DFT results

[r2SCAN] Zr2ZnN in P63/mmc: ΔHf = -1.1 eV/atom
[HISS] La2Ti2GeO9 in C2/m: mean atomic volume = 13 Å^3/atom
[r²SCAN+U] Ba4Mn3O12Ti in R-3m, #166: effective hole mass parallel to the ab plane = 2.7 m0, effective hole mass along the crystallographic c axis = 3.2 m0
[r²SCAN+rVV10] Bi2Cu2O4Se2Sr in I4/mmm, #139: distance between the nearest bismuth and oxygen atoms = 2.18 Å, distance between the nearest copper and selenium atoms = 2.43 Å, distance between the nearest strontium and oxygen atoms = 2.54 Å